According to r2SCAN+rVV10, MoSeS (molybdenum sulfide selenide) in No. 164 (calculated at 600 K) has a frequency at 50% cumulative lattice thermal conductivity for 100 nm grains of 95 cm-1 and a frequency at 90% cumulative lattice thermal conductivity for 100 nm grains of 154 cm-1.
According to DFT (r2SCAN), Nb₄Co₅Bi₅ in No. 82 (calculated at 300 K) has a frequency at 50% cumulative lattice thermal conductivity for 100 nm grains of 56 cm-1 and a frequency at 90% cumulative lattice thermal conductivity for 100 nm grains of 120 cm-1.
At the r2SCAN+rVV10 level, C₆H₆NO₈PrS in No. 2 (calculated at 300 K) shows a frequency at 50% cumulative lattice thermal conductivity for 100 nm grains of 51 cm-1 and a frequency at 90% cumulative lattice thermal conductivity for 100 nm grains of 118 cm-1.
At the DFT (r2SCAN) level, scheelite-type neodymium arsenate (calculated at 300 K) shows a frequency at 50% cumulative lattice thermal conductivity for 100 nm grains of 89 cm-1 and a frequency at 90% cumulative lattice thermal conductivity for 100 nm grains of 232 cm-1.
According to DFT (r2SCAN), MgZrN2 in R-3m (at 300 K) has a frequency at 50% cumulative lattice thermal conductivity for 100 nm grains of 158 cm-1 and a frequency at 90% cumulative lattice thermal conductivity for 100 nm grains of 367 cm-1.
At the DFT (r2SCAN) level, Sr₃V₂H₂O₅ in No. 71 (calculated at 600 K) shows a frequency at 50% cumulative lattice thermal conductivity for 100 nm grains of 101 cm-1 and a frequency at 90% cumulative lattice thermal conductivity for 100 nm grains of 493 cm-1.
At the r2SCAN+rVV10 level, Y₄OsBr₄ in No. 15 (calculated at 300 K) shows a frequency at 50% cumulative lattice thermal conductivity for 100 nm grains of 41 cm-1 and a frequency at 90% cumulative lattice thermal conductivity for 100 nm grains of 117 cm-1.
At the DFT (r2SCAN) level, monoclinic praseodymium niobate (calculated at 300 K) shows a frequency at 50% cumulative lattice thermal conductivity for 100 nm grains of 83 cm-1 and a frequency at 90% cumulative lattice thermal conductivity for 100 nm grains of 336 cm-1.